Compound & Space group & Theory & Unit cell volume (10 atoms) [Å³] & Volume per atom [Å³] \\
\hline
tetragonal intermetallic MgAl$_{4}$ & I4/m, no. 87 & BLYP & 185.0 & 18.50 \\